Computed values

[r2SCAN+rVV10 shifted to the HSE06 gap] KPmTe4 (space group P4/nbm, tetragonal) (remark: 4f levels left out): calculated onset above band gap = 1.13 eV, onset of direct absorption at 10 per μm = 2.04 eV, direct absorption at 589 nm = 14 per μm, efficiency of an ideal solar cell 0.5 μm thick by direct absorption = 7.3 %
[r2SCAN shifted to the HSE06 gap] Li2PaUN4 (space group I-4m2, tetragonal): calculated onset above band gap = 0.35 eV, onset of direct absorption at 10 per μm = 2.56 eV, direct absorption at 589 nm = 0.00 per μm, efficiency of an ideal solar cell 0.5 μm thick by direct absorption = 9.7 %
[r2SCAN+rVV10 shifted to the HSE06 gap] RaPdCl6 (space group R-3m): calculated onset above band gap = 0.47 eV, onset of direct absorption at 10 per μm = 2.37 eV, direct absorption at 589 nm = 0.047 per μm, efficiency of an ideal solar cell 0.5 μm thick by direct absorption = 13.7 %
[r2SCAN shifted to the HSE06 gap] AuPuF6 (space group P-1, triclinic): calculated onset above band gap = 0.05 eV, onset of direct absorption at 10 per μm = 2.86 eV, direct absorption at 589 nm = 0.00 per μm, efficiency of an ideal solar cell 0.5 μm thick by direct absorption = 10.5 %
[r2SCAN+U+rVV10 shifted to the HSE06 gap] NaTl2MnBr6 (space group P-1, triclinic): calculated onset above band gap = 0.07 eV, onset of direct absorption at 10 per μm = 1.26 eV, direct absorption at 589 nm = 10 per μm, efficiency of an ideal solar cell 0.5 μm thick by direct absorption = 29.0 %
[r2SCAN shifted to the HSE06 gap] Rb3Sr3IO8 (space group R-3m): calculated onset above band gap = 2.17 eV, onset of direct absorption at 10 per μm = 5.47 eV, direct absorption at 589 nm = 0.87 per μm, efficiency of an ideal solar cell 0.5 μm thick by direct absorption = 13.2 %
[r2SCAN+rVV10 shifted to the HSE06 gap] ordered SbTe0.5S2.5 (space group Cmcm, orthorhombic): calculated onset above band gap = 0.25 eV, onset of direct absorption at 10 per μm = 1.02 eV, direct absorption at 589 nm = 26 per μm, efficiency of an ideal solar cell 0.5 μm thick by direct absorption = 19.1 %
[r2SCAN+rVV10 shifted to the HSE06 gap] KOsOCl4 (space group C2/m, monoclinic): calculated onset above band gap = 0.01 eV, onset of direct absorption at 10 per μm = 2.24 eV, efficiency of an ideal solar cell 0.5 μm thick by direct absorption = 27.5 %